Computed values

CaCu4In8 (C2/m, No. 12), neutral antisite Cu on the In sublattice (10-fold site), vs. pure elements, 26 atoms/cell; SevenNet-l3i5 (machine-learned potential); formation energy: -0.25 eV
As3Se2 (R-3m, No. 166), neutral As vacancy (3-fold site), 35-atom supercell, As-rich conditions; MS0 (remark: doubtful: it includes the strain energy of another functional's geometry); formation energy: 0.31 eV
Zn6S5Se (C2, No. 5), neutral S vacancy (site 3 of 3), vs. pure elements, 36 atoms/cell; HSE06 hybrid DFT; formation energy: 3.89 eV
Co3Cu3Al8 (P-1, No. 2), neutral Cu vacancy (10-fold site), vs. pure elements, 28 atoms/cell; HSE06 hybrid DFT (remark: doubtful: it includes the strain energy of another functional's geometry); formation energy: 0.95 eV
Mg3Pd2AuGa3 (P-62m, No. 189), neutral antisite Au on the Ga sublattice, vs. pure elements, 27 atoms/cell; DFT (PBEsol) (remark: doubtful); formation energy: 0.12 eV
BiInS (C2/m, No. 12), neutral In vacancy, under indium-rich conditions; r2SCAN+rVV10; formation energy: 1.79 eV
FePt12In3 (P4/mmm, No. 123), neutral Pt vacancy (site 1 of 5), vs. pure elements, 32 atoms/cell; r2SCAN meta-GGA; formation energy: 1.63 eV
K2TaNbO6 (Imm2, No. 44), neutral O vacancy (site 1 of 3), vs. pure elements, 30 atoms/cell; r2SCAN meta-GGA; formation energy: 5.93 eV